Computed values

Co2Mn3O8 (Pmn21, No. 31); r2SCAN, with HSE06's ε∞; highest phonon frequency at Γ with the non-analytical term correction 719 cm^-1